- Ca5GaBi6 in C2/m: r2SCAN+rVV10 volume-normalised absorption cross-section of a small spherical particle in water over 400–700 nm 24 μm²/μm³, volume-normalised absorption cross-section of a small spherical particle in water over 700–1350 nm 2.8 μm²/μm³
- amorphous Hf0.43Ta0.3Lu0.27O2.015: r2SCAN+rVV10 (remark: a learned potential made the glass) 300 K min. thermal conductivity (Cahill-Pohl) 0.84 W/m-K, κ_min (Cahill-Pohl, high-T limit) 0.92 W/m-K, longitudinal acoustic velocity 4.40 km s⁻¹, transverse sound velocity vt 2.33 km s⁻¹
- KTl2InBr6 in R-3: r2SCAN+rVV10 energy above the convex hull 32 meV/atom, atomisation energy per atom 2.88 eV/atom, ρ 4.98 g/cm³, ΔEf with SOC -1.129 eV/atom
- In0.0625Ga0.9375As/GaAs0.75Sb0.25 on GaAs(001): HSE06+SOC electron barrier from In0.0625Ga0.9375As into GaAs0.75Sb0.25 0.101 eV, hole barrier from In0.0625Ga0.9375As into GaAs0.75Sb0.25 -0.351 eV, computed bandgap of In0.0625Ga0.9375As 1.19 eV, computed bandgap of GaAs0.75Sb0.25 0.941 eV
- CeCrOS2 in C2/m: r²SCAN net magnetic moment μ 0.80 μB per atom
- HoWC2 in Pnma: r²SCAN ε1 at 633 nm 6.4, imaginary permittivity ε″ at 633 nm 19
- C10H8Br4CdN2 in P2_1/c: r2SCAN+rVV10 me* 6.10 m_0
- Ba2In7Ge in P-4m2: r²SCAN cell volume per atom 29.7 A^3/atom
- Nb2OTe4Cl10 in P-1: r2SCAN+rVV10 heat of formation -1.27 eV/atom
- Li4(O2)3 in Cc: r²SCAN mean Bader charge on lithium atoms 0.90 e, mean Bader charge on oxygen atoms -0.60 e
- NiSn in Pbam: r²SCAN R at λ = 450 nm 41 %, R at λ = 550 nm 49 %, R at λ = 633 nm 54 %, R at λ = 650 nm 54 %
- Ni3Pt2(-121) surface in P-1: r²SCAN work function φ 5.09 eV
- RaPt in P6_3/mmc: r²SCAN heat of formation -0.76 eV/atom
- BaSnV2O8 in C2/m: r²SCAN nearest-neighbour bond length d(V–O) 1.65 Å, nearest-neighbour bond length d(Sn–O) 2.03 Å, nearest-neighbour bond length d(Ba–O) 2.75 Å
- Ba4Mn2TiSnO11 in P4_2/mmc: r²SCAN maximum altermagnetic spin splitting 0.73 eV, average altermagnetic (AM) splitting of opposite-spin bands 0.302 eV, energy gain of the most stable altermagnetic configuration over the lowest non-altermagnetic one 6.7 meV per magnetic atom
- Zn2Si2As3P in C2, Nb substitutional on Si: r2SCAN with HSE06 band edges ZPL position for hole capture by a center of charge -1 1.25 eV, dFC (hole capture, initial charge state -1) 0.09 eV, luminescence band maximum for radiative capture of a hole by the defect with charge -1 1.16 eV, luminescence band width at 300 K for capture of a hole by the defect with charge -1 0.16 eV
- ordered W0.5Mo0.5Al5 in P312: r²SCAN a 4.869 Å, lattice constant c 8.837 Å, ρ 5.030 g/cm³, average nearest-neighbour interatomic distance 2.737 Å
- MgPt3O6 in Cmmm, N substitutional on O, lattice site 8p, (x, y, z) = (0.21, 0.37, 0): r2SCAN with HSE06 band edges zero-phonon line energy E_ZPL for capture of an electron by the defect with charge 0 0.93 eV, lattice reorganization energy λ (e⁻ capture, initial q = 0) 0.54 eV, ⟨ħω⟩ (e⁻ capture, initial q = 0) 42 meV, lower bound to the Huang-Rhys S factor for electron capture at a centre in charge state 0 12.8, classical activation energy for non-radiative electron capture by a centre of charge 0 0.07 eV
- FeCoIr6 in P4/mmm: r²SCAN net magnetic moment μ 0.00 μB per atom
- MgB2C2 in Pnnm, +1.8% shear strain between [010] and [001]: GGA-PBEsol lowest zone-center optical phonon frequency (negative if imaginary) 145.2 cm⁻¹, one-third of the trace of the high-frequency dielectric tensor 8.779, static refractive index n(0) averaged over directions 2.963
- Mn2CrTe4 in Imma: r2SCAN+rVV10 DOS(EF) 0.33 per eV per atom
- Ag2CuMnO4 in P2/m: r2SCAN+U mean Bader charge on silver atoms 0.54 e, mean Bader charge on copper atoms 1.26 e, mean Bader charge on manganese atoms 1.99 e, mean Bader charge on oxygen atoms -1.08 e
- K2SrCdSb2 in Pmc21: HSE06+SOC 600 K conductivity-to-relaxation-time ratio (undoped) 0.0023 ×10¹⁸ per Ω m s, 900 K conductivity-to-relaxation-time ratio (undoped) 0.044 ×10¹⁸ per Ω m s
- Zr8Pt3Ag in P4/mmm: r²SCAN zz component of the Ag electric-field-gradient tensor in its principal axis system -6.46 ×10²¹ V/m², η of the EFG at Ag 0.00
- Sr2CoN in P4/mmm: r2SCAN+rVV10 zz component of the Sr electric-field-gradient tensor in its principal axis system -15.5 ×10²¹ V/m², η of the EFG at Sr 0.16, Sr quadrupolar coupling constant CQ (absolute value) 114 MHz, highest ν_NQR(Sr) 19.0 MHz, zz component of the Co electric-field-gradient tensor in its principal axis system 0.26 ×10²¹ V/m², η of the EFG at Co 0.39
- HfNiPtBe3 in P2_13, temperature: 300: Boltzmann equation in r2SCAN κl,avg (300 K, phonon BTE, r2SCAN) 10.22 W/m-K, 300 K lattice thermal conductivity (LTC) in the lowest-κ direction from r2SCAN Boltzmann transport calculations 10.22 W/m-K, lattice thermal conductivity anisotropy ratio κ_max/κ_min at 300 K (BTE, r2SCAN) 1.00, r2SCAN BTE mode-averaged phonon linewidth normalized by frequency at 300 K 0.71 %, Wigner coherence term as a fraction of the total lattice thermal conductivity at 300 K (r2SCAN, Boltzmann transport) 1.41 %
- SrP5 in Pnma: r²SCAN computed E_gap 0.00 eV
- K3ReO2(CN)4 in P-1: r²SCAN O 2p electron count per atom (filled states) 4.8, occupied O 2p band centre relative to the VBM -2.63 eV, N 2p electron count per atom (filled states) 3.6, occupied N 2p band centre relative to the VBM -2.99 eV
- GeSi in P-6m2: r²SCAN one-dimensional r.m.s. amplitude of vibration of germanium atoms at 298 K 0.079 Å, one-dimensional r.m.s. amplitude of vibration of silicon atoms at 298 K 0.079 Å
- Tl2CeBr6 in R-3: r2SCAN+rVV10 ΔE(VB1–VB2) 0.02 eV
- K3GdI6 in C2: r2SCAN+rVV10 hole effective mass at 3° from the normal to the ab plane 1.2 m_0, mh* (3° from a) 4.3 m_0, effective mass of holes in the b direction 6.9 m_0
- LaSc2Mg in Immm: r²SCAN cell volume per atom 27.6 A^3/atom